DFT results

With SCAN+rVV10, we obtain for GeBiTe3 [R-3] an average volume per atom of 33.6 Å^3/atom.
With PBEsol, we obtain for monoclinic Ga4Al2N5P [Cm, no. 8] (pressurized to 4 GPa) an average volume per atom of 12.1 Å^3/atom.
With r2SCAN, we obtain for NdFe4B4 [P42/n] an average volume per atom of 10.9 Å^3/atom.
With r2SCAN+rVV10, we obtain for monoclinic AgMg2InSe4 [Cm, no. 8] an average volume per atom of 26.7 Å^3/atom.
Calculations on Ta2Nb2Ru5Co [C2/m] with PBEsol (remark: doubtful: it relaxed to a cell whose proportions differ from the given one's by over 8%) yield an average volume per atom of 14.8 Å^3/atom.
With HSE06, we obtain for cubic Ti6InGaN2 [Fm-3m, no. 225] an average volume per atom of 14.0 Å^3/atom.
With r2SCAN, we obtain for trigonal SrPtRhO6 [P312, no. 149] an average volume per atom of 13.9 Å^3/atom.
With r2SCAN, we obtain for monoclinic RbKAuAs [P2_1/m, no. 11] an average volume per atom of 31.2 Å^3/atom.
Calculations on trigonal Sc2CBr2 [P-3m1, no. 164] with r2SCAN+rVV10 yield an average volume per atom of 19.9 Å^3/atom.
With r2SCAN, we obtain for cubic CdSn [Pm-3m, no. 221] an average volume per atom of 25.2 Å^3/atom.
With PBEsol0, we obtain for orthorhombic Au2CdSiSe2Te2 [Fmm2, no. 42] an average volume per atom of 27.0 Å^3/atom.
With r2SCAN, we obtain for monoclinic Zn3In2Te6 [C2, no. 5] an average volume per atom of 32.3 Å^3/atom.
With SevenNet-l3i5 (machine-learned potential), we obtain for NaLiMgCl4 [P2/m] an average volume per atom of 22.5 Å^3/atom.
Calculations on triclinic Zr15VO32 [P1, no. 1] with r2SCAN+U yield an average volume per atom of 11.7 Å^3/atom.
With GFN1-xTB (tight binding), we obtain for tetragonal In2Al2P3As [P-4m2, no. 115] (-1.5% uniaxial deformation along [110]) an average volume per atom of 23.9 Å^3/atom.
With r2SCAN+U, we obtain for monoclinic Ba2CaCuSb2F14 [C2/c, no. 15] an average volume per atom of 15.5 Å^3/atom.